Simulation summary

## tetragonal AuRu₂Hf₃ (P4/mmm)
DFT (r2SCAN) results
hull distance: 65 meV atom⁻¹
energy of cohesion: 6.56 eV atom⁻¹
total DOS at the Fermi energy: 0.41 per eV per atom
bare Sommerfeld coefficient: 5.88 mJ/(mol K²)
density ρ: 14.57 g/cm^3
formation energy per atom including spin-orbit coupling: -0.722 eV atom⁻¹

## orthorhombic Ga₈Co₂Mn (Cmmm)
DFT (r2SCAN) results
hull distance: 38 meV atom⁻¹
energy of cohesion: 3.37 eV atom⁻¹
total DOS at the Fermi energy: 0.34 per eV per atom
bare Sommerfeld coefficient: 8.8 mJ/(mol K²)
density ρ: 6.81 g/cm^3

## La3Cu4Ga2 (C2/m)
DFT (r2SCAN) results
hull distance: 36 meV atom⁻¹
energy of cohesion: 4.04 eV atom⁻¹
total DOS at the Fermi energy: 0.73 per eV per atom
bare Sommerfeld coefficient: 15.57 mJ/(mol K²)
density ρ: 7.08 g/cm^3

## tetragonal SnPd₅Ca (P4/mmm)
DFT (r2SCAN) results
hull distance: 87 meV atom⁻¹
energy of cohesion: 4.20 eV atom⁻¹
total DOS at the Fermi energy: 0.29 per eV per atom
bare Sommerfeld coefficient: 4.69 mJ/(mol K²)
density ρ: 9.11 g/cm^3
formation energy per atom including spin-orbit coupling: -0.500 eV atom⁻¹

## Ba2SrCa (P2/m)
DFT (r2SCAN) results
hull distance: 26 meV atom⁻¹
energy of cohesion: 1.98 eV atom⁻¹
total DOS at the Fermi energy: 1.06 per eV per atom
bare Sommerfeld coefficient: 10.00 mJ/(mol K²)
density ρ: 2.91 g/cm^3

## monoclinic CuBa₂ (C2/m)
DFT (r2SCAN) results
hull distance: 56 meV atom⁻¹
energy of cohesion: 2.63 eV atom⁻¹
total DOS at the Fermi energy: 0.93 per eV per atom
bare Sommerfeld coefficient: 6.57 mJ/(mol K²)
density ρ: 4.32 g/cm^3

## monoclinic Ga₄Cu₂Mg (C2/m)
DFT (r2SCAN) results
hull distance: 130 meV atom⁻¹
energy of cohesion: 3.00 eV atom⁻¹
total DOS at the Fermi energy: 0.29 per eV per atom
bare Sommerfeld coefficient: 4.76 mJ/(mol K²)
density ρ: 6.45 g/cm^3

## tetragonal Cu₃CaBa₂O₆ (P4/mmm)
r2SCAN+U results
hull distance: 48 meV atom⁻¹
total DOS at the Fermi energy: 0.39 per eV per atom
bare Sommerfeld coefficient: 11.0 mJ/(mol K²)
density ρ: 5.60 g/cm^3

## tetragonal Zn₃AuCa (I4mm)
DFT (r2SCAN) results
hull distance: 37 meV atom⁻¹
energy of cohesion: 2.39 eV atom⁻¹
total DOS at the Fermi energy: 0.43 per eV per atom
bare Sommerfeld coefficient: 5.10 mJ/(mol K²)
density ρ: 7.51 g/cm^3
formation energy per atom including spin-orbit coupling: -0.418 eV atom⁻¹

## monoclinic PdCoTi (C2/m)
DFT (r2SCAN) results
hull distance: 51 meV atom⁻¹
energy of cohesion: 4.93 eV atom⁻¹
total DOS at the Fermi energy: 0.67 per eV per atom
bare Sommerfeld coefficient: 4.71 mJ/(mol K²)
density ρ: 8.50 g/cm^3

## tetragonal PdCoV₂ (P4/mmm)
DFT (r2SCAN) results
hull distance: 67 meV atom⁻¹
energy of cohesion: 4.69 eV atom⁻¹
total DOS at the Fermi energy: 0.83 per eV per atom
bare Sommerfeld coefficient: 7.88 mJ/(mol K²)
density ρ: 8.57 g/cm^3

## orthorhombic CuPdZr₂ (Amm2)
DFT (r2SCAN) results
hull distance: 34 meV atom⁻¹
energy of cohesion: 5.24 eV atom⁻¹
total DOS at the Fermi energy: 0.73 per eV per atom
bare Sommerfeld coefficient: 6.84 mJ/(mol K²)
density ρ: 7.98 g/cm^3

## monoclinic PdMgSi₂ (P2₁/m)
DFT (r2SCAN) results
hull distance: 111 meV atom⁻¹
energy of cohesion: 4.10 eV atom⁻¹
total DOS at the Fermi energy: 0.23 per eV per atom
bare Sommerfeld coefficient: 2.12 mJ/(mol K²)
density ρ: 4.72 g/cm^3

## orthorhombic TaTi₃ (Pmm2)
DFT (r2SCAN) results
hull distance: 80 meV atom⁻¹
energy of cohesion: 5.42 eV atom⁻¹
total DOS at the Fermi energy: 1.15 per eV per atom
bare Sommerfeld coefficient: 10.80 mJ/(mol K²)
density ρ: 7.67 g/cm^3
formation energy per atom including spin-orbit coupling: 0.076 eV atom⁻¹

## MgCrNi6 (P4/mmm)
DFT (r2SCAN) results
hull distance: 48 meV atom⁻¹
energy of cohesion: 4.15 eV atom⁻¹
total DOS at the Fermi energy: 0.96 per eV per atom
bare Sommerfeld coefficient: 18.16 mJ/(mol K²)
density ρ: 7.89 g/cm^3

## cubic CrBa₂H₆ (Fm3̄m)
DFT (r2SCAN) results
hull distance: 23 meV atom⁻¹
energy of cohesion: 2.88 eV atom⁻¹
total DOS at the Fermi energy: 0.30 per eV per atom
bare Sommerfeld coefficient: 6.30 mJ/(mol K²)
density ρ: 4.21 g/cm^3

## cubic GaCo₆La₁₂ (Im3̄)
DFT (r2SCAN) results
hull distance: 75 meV atom⁻¹
energy of cohesion: 4.18 eV atom⁻¹
total DOS at the Fermi energy: 0.81 per eV per atom
bare Sommerfeld coefficient: 36.5 mJ/(mol K²)
density ρ: 6.67 g/cm^3

## orthorhombic CrMo₆Nb (Amm2)
DFT (r2SCAN) results
hull distance: 74 meV atom⁻¹
energy of cohesion: 5.44 eV atom⁻¹
total DOS at the Fermi energy: 0.44 per eV per atom
bare Sommerfeld coefficient: 8.24 mJ/(mol K²)
density ρ: 9.67 g/cm^3

## TaPdPt (Ama2)
DFT (r2SCAN) results
hull distance: 0.0 meV atom⁻¹
energy of cohesion: 6.58 eV atom⁻¹
total DOS at the Fermi energy: 0.38 per eV per atom
bare Sommerfeld coefficient: 2.67 mJ/(mol K²)
density ρ: 16.73 g/cm^3
formation energy per atom including spin-orbit coupling: -0.657 eV atom⁻¹

## ZrNi2Si2 (P4/nmm)
DFT (r2SCAN) results
hull distance: 11 meV atom⁻¹
energy of cohesion: 5.70 eV atom⁻¹
total DOS at the Fermi energy: 0.36 per eV per atom
bare Sommerfeld coefficient: 4.20 mJ/(mol K²)
density ρ: 6.51 g/cm^3

## tetragonal Al₄Au₃MgBa₂ (P4̄m2)
DFT (r2SCAN) results
hull distance: 88 meV atom⁻¹
energy of cohesion: 3.56 eV atom⁻¹
total DOS at the Fermi energy: 0.57 per eV per atom
bare Sommerfeld coefficient: 13.5 mJ/(mol K²)
density ρ: 7.08 g/cm^3
formation energy per atom including spin-orbit coupling: -0.540 eV atom⁻¹

## Ba2NiRh3Sn4 (P-4m2)
DFT (r2SCAN) results
hull distance: 59 meV atom⁻¹
energy of cohesion: 4.36 eV atom⁻¹
total DOS at the Fermi energy: 0.73 per eV per atom
bare Sommerfeld coefficient: 17.3 mJ/(mol K²)
density ρ: 7.99 g/cm^3
formation energy per atom including spin-orbit coupling: -0.551 eV atom⁻¹

## Fe2CoRuP2 (Pmc21)
DFT (r2SCAN) results
hull distance: 18 meV atom⁻¹
energy of cohesion: 4.94 eV atom⁻¹
total DOS at the Fermi energy: 0.54 per eV per atom
bare Sommerfeld coefficient: 7.62 mJ/(mol K²)
density ρ: 8.18 g/cm^3

## Ni2PtSb6 (P-31m)
DFT (r2SCAN) results
hull distance: 40 meV atom⁻¹
energy of cohesion: 3.63 eV atom⁻¹
total DOS at the Fermi energy: 0.27 per eV per atom
bare Sommerfeld coefficient: 5.76 mJ/(mol K²)
density ρ: 8.73 g/cm^3
formation energy per atom including spin-orbit coupling: -0.257 eV atom⁻¹

## tetragonal CoLaGe₃ (I4mm)
DFT (r2SCAN) results
hull distance: 0.0 meV atom⁻¹
energy of cohesion: 4.63 eV atom⁻¹
total DOS at the Fermi energy: 0.35 per eV per atom
bare Sommerfeld coefficient: 4.15 mJ/(mol K²)
density ρ: 7.43 g/cm^3
lab value: Sommerfeld coefficient 4.4 mJ/(mol K²)

## tetragonal ZnAuPd (I4mm)
DFT (r2SCAN) results
hull distance: 44 meV atom⁻¹
energy of cohesion: 3.36 eV atom⁻¹
total DOS at the Fermi energy: 0.31 per eV per atom
bare Sommerfeld coefficient: 2.22 mJ/(mol K²)
density ρ: 13.43 g/cm^3
formation energy per atom including spin-orbit coupling: -0.364 eV atom⁻¹

## Ba5Sr2Ca (Pmc21)
DFT (r2SCAN) results
hull distance: 25 meV atom⁻¹
energy of cohesion: 1.98 eV atom⁻¹
total DOS at the Fermi energy: 1.03 per eV per atom
bare Sommerfeld coefficient: 19.36 mJ/(mol K²)
density ρ: 3.05 g/cm^3

## Y3MgZn8 (R3m)
DFT (r2SCAN) results
hull distance: 57 meV atom⁻¹
energy of cohesion: 2.49 eV atom⁻¹
total DOS at the Fermi energy: 0.40 per eV per atom
bare Sommerfeld coefficient: 11.2 mJ/(mol K²)
density ρ: 6.17 g/cm^3

## orthorhombic Ti₂ScN₂ (Immm)
DFT (r2SCAN) results
hull distance: 49 meV atom⁻¹
energy of cohesion: 6.29 eV atom⁻¹
total DOS at the Fermi energy: 0.51 per eV per atom
bare Sommerfeld coefficient: 6.00 mJ/(mol K²)
density ρ: 4.54 g/cm^3

## Nb4GeC3 (P63/mmc)
DFT (r2SCAN) results
hull distance: 17 meV atom⁻¹
energy of cohesion: 7.17 eV atom⁻¹
total DOS at the Fermi energy: 0.40 per eV per atom
bare Sommerfeld coefficient: 7.60 mJ/(mol K²)
density ρ: 7.78 g/cm^3

## cubic Ag₃Pd (Pm3̄m)
DFT (r2SCAN) results
hull distance: 0.0 meV atom⁻¹
energy of cohesion: 3.25 eV atom⁻¹
total DOS at the Fermi energy: 0.29 per eV per atom
bare Sommerfeld coefficient: 2.68 mJ/(mol K²)
density ρ: 10.76 g/cm^3

## trigonal AlGaNi₄Hf₂ (P3̄m1)
DFT (r2SCAN) results
hull distance: 0.0 meV atom⁻¹
energy of cohesion: 5.35 eV atom⁻¹
total DOS at the Fermi energy: 0.58 per eV per atom
bare Sommerfeld coefficient: 10.96 mJ/(mol K²)
density ρ: 10.09 g/cm^3
formation energy per atom including spin-orbit coupling: -0.635 eV atom⁻¹